Formula & Symmetry & Functional & Calculated minimum direct band gap [eV] & Calculated density [g cm⁻³] \\
\hline
YKS$_{2}$ & R$\bar{3}$m, #166 & HSE & 4.11 & 3.08 \\